Calculated properties

crystal, space group, system, method, remark, result
Ba3Mg3Sn8, "Immm, #71", -, DFT (r2SCAN), -, nearest-neighbour Sn–Sn distance 2.92 Å; nearest-neighbour bond length d(Mg–Sn) 2.99 Å; nearest-neighbour bond length d(Ba–Sn) 3.64 Å
Ti6MnRu5, Immm, 99Ru Mössbauer spectrum, DFT (r2SCAN), -, average isomer shift relative to Ru metal 0.07 mm/s
Sc4Co3Ga16, "P4/mmm, #123", -, DFT (r2SCAN), -, main component Vzz of the EFG tensor at Sc 1.05 ×10²¹ V/m²; η of the EFG at Sc 0.63; size of the Sc NMR quadrupolar coupling CQ 5.58 MHz; highest NQR transition frequency for Sc 1.15 MHz
Ca3Ni8In4, "P63mc, #186", -, DFT (r2SCAN), -, number of 3d electrons per nickel atom in filled states 8.9; centroid of the occupied Ni 3d PDOS (EF = 0) -1.66 eV; number of 5s electrons per indium atom in filled states 1.4; centroid of the occupied In 5s PDOS (EF = 0) -6.08 eV; number of 5p electrons per indium atom in filled states 2.7; centroid of the occupied In 5p PDOS (EF = 0) -2.75 eV
Cu3SbTe4, "I-42m, #121", -, DFT (r2SCAN), -, "phonon mean free path at which the normalized cumulative κL reaches 0.5 (BTE with r2SCAN, T = 300 K) 72.6 nm; four-phonon contribution to the total scattering rate of heat-carrying phonons at room temperature (BTE, r2SCAN) 15.4 %"
P6322 CaTa4O11(11-22) covered by Pm-3m TbZn(100), -, -, r2SCAN+rVV10 with HSE06 band edges, this method failed a lab check: a barrier's change between two metals on one substrate; 4f levels left out, n-type barrier height 0.83 eV; p-type barrier height 4.12 eV
Ba2Mg3GaSn4, "P-4m2, #115", -, DFT (r2SCAN), -, electronic density of states N(EF) with SO coupling 0.23 per eV per atom
Mg5AuZn4, "P4/mmm, #123", -, DFT (r2SCAN), -, nearest-neighbour bond length d(Mg–Au) 2.81 Å; nearest-neighbour bond length d(Mg–Zn) 2.83 Å
Ti5B2Te, I4/mcm, -, DFT (r2SCAN), -, ρλ figure of merit along the worst transport axis 17.7 ×10⁻¹⁶ Ω m²; spin polarization P of the electric current 16 %
CrGa2S4, P-3m1, -, DFT (LDA), -, average DOS within approximately ±0.2 eV of the Fermi level 0.605 states/eV per atom; spin polarization ratio near the Fermi energy 50.31 %; highest spin moment of any atom 2.861 μ_B
MnRhAs2, "Pmc21, #26", -, DFT (r2SCAN), -, nearest-neighbour bond length d(Rh–As) 2.45 Å; nearest-neighbour bond length d(Mn–As) 2.49 Å
SrHfVO5, "C2/c, #15", "(100) surface plane, O-terminated, with O and SrHfVO beneath, from the bulk band edges", r2SCAN+U, -, surface ionisation energy 4.32 eV
MgCoCr4O8, F-43m, -, r2SCAN+U, -, vibrational free energy at 50 K 77 meV per atom; vibrational free energy at 100 K 76 meV per atom; vibrational free energy at 200 K 71 meV per atom; vibrational free energy at 298 K 60 meV per atom; vibrational free energy at 600 K -9 meV per atom; vibrational free energy at 1000 K -155 meV per atom
Ca2HfSe4, I4/mmm, -, DFT (r2SCAN), -, E_form -1.69 eV/atom
CaFe3Si2O8(OH), "P21/c, #14", -, r2SCAN+U, -, C44 68.3 GPa; C55 56.5 GPa; C66 62.9 GPa; C15 6.9 GPa; C25 1.0 GPa; C35 -0.7 GPa
BaZn2(SeO3)2Cl2, R-3m, -, hybrid DFT (HSE06), -, theoretical minimum direct band gap 5.81 eV; theoretical electronic band gap Eg with SOC included 5.69 eV
Li2BaSiSe4, I-42m, -, r2SCAN+rVV10, -, valence-band separation Ev1 − Ev2 0.39 eV
Zr2ZnN, R-3m, "(11-20) surface, 9.8 Å film", DFT (r2SCAN), -, surface energy γ 1.90 J m-2
FeGaF6, R-3, -, r2SCAN+U shifted to the HSE06 gap, -, long-wavelength limit of the optical refractive index n∞ 1.52; electronic dielectric constant 2.31; real part of the complex refractive index at 589 nm 1.53; optical birefringence (λ → ∞) 0.005; birefringence at 589 nm 0.006; Abbe number 47
amorphous Ta70Y17Ti8Si5 oxide, -, -, DFT (r2SCAN), a learned potential made the glass, static k value 17.186
Co2RhPt9, "P4/mmm, #123", -, DFT (r2SCAN), -, total magnetic moment per atom 0.00 μB/atom
Nb2S9, P-1, interstitial H, hybrid DFT (HSE06), -, (+/0) thermodynamic transition level above the valence band edge 0.54 eV; (+/0) thermodynamic transition level below the conduction band edge 1.50 eV; (0/−) thermodynamic transition level above the valence band edge 0.65 eV; (0/−) thermodynamic transition level below the conduction band edge 1.40 eV
CaIrCoSi2, "I-4m2, #119", "(100) surface plane, 4.0 Å thick layer", optB88-vdW, -, average DOS within approximately ±0.2 eV of the Fermi level 0.884 states/eV per atom; spin polarization ratio near the Fermi energy -28.48 %; highest spin moment of any atom 0.367 μ_B
MgSc2O, "R-3m, #166", -, DFT (r2SCAN), -, θD from elastic constants 475.2 K
bilayer TaFeSe3, -, -, r2SCAN+rVV10, this method failed a lab check: work of separation, ideal work of separation 0.315 J m-2
lithium hexafluorogermanate, "P42/mnm, #136", "Mg-on-Li substitution, in the growth limit that most favours this defect", r2SCAN with HSE06 band edges, further charges may be stable, formation energy ΔEf with the Fermi level at the center of the bandgap -0.40 eV
La2PtCuN, "P4/mmm, #123", -, DFT (PBEsol), -, E_form -0.84 eV/atom
cristobalite-type boron phosphate, -, -, DFT (r2SCAN), -, E_form -2.47 eV/atom
NbWMn4, "P-3m1, #164", -, DFT (r2SCAN), -, shear modulus μ 108 GPa; E-modulus 249 GPa; Poisson ratio 0.16; calculated density 9.82 g/cm^3; bulk modulus 121 GPa; Ranganathan–Ostoja-Starzewski anisotropy index 0.06
Al5N2P3, "Imm2, #44", -, DFT (PBEsol), -, polycrystalline shear modulus in the Voigt-Reuss-Hill approximation 60.75 GPa; VRH Young's modulus 155.1 GPa; ν_VRH 0.276; HV (empirical estimate) 9.173 GPa; vL (polycrystal) 8.521 km s⁻¹; S-wave velocity of the polycrystalline material 4.738 km s⁻¹
Ag2SiP2, "I-42d, #122", -, DFT (r2SCAN), signs depend on the cell's orientation, piezoelectric modulus d14 -1.5 pC/N; piezoelectric modulus d36 -10.0 pC/N
BaCu3O4, Cmmm, +1% biaxial strain in the (010) plane, DFT (r2SCAN), -, total magnetic moment per atom 0.12 μB/atom